Ba2PbSrO4 in Cmmm, orthorhombic by DFT (PBEsol) → unit cell volume (16 atoms) 302.7 Å³
Sr2MnF6 in Cmce, orthorhombic by SevenNet-0 (machine-learned potential) → unit cell volume 569.9 Å³, number of atoms in the cell 36, volume per atom 15.83 Å³
Cs2InSbBrCl5 in I4mm, tetragonal by PET-OMat-S (machine-learned potential) → unit cell volume 757.3 Å³, number of formula units Z 2
Al4P2AsSb in Cm, monoclinic by DFT (LDA) → unit cell volume 359.9 Å³, number of formula units Z 2
Mg2Sc2Ni in Fmmm, orthorhombic by DFT (r2SCAN) (remark: doubtful: the k-mesh, or the interpolation on it, may be too coarse) → unit cell volume (Z = 4) 405.4 Å³, volume per atom 20.27 Å³
BOF (boron oxyfluoride) in P212121, orthorhombic by r2SCAN+rVV10 → unit cell volume (12 atoms) 136.6 Å³, volume per atom 11.38 Å³
HgBaBi in P-6m2, hexagonal by DFT (LDA) → unit cell volume 100.7 Å³, number of atoms in the cell 3
Ni4NbWAl6 in C2/m by DFT (PBEsol) → unit cell volume 318.0 Å³, number of formula units Z 2, volume per atom 13.25 Å³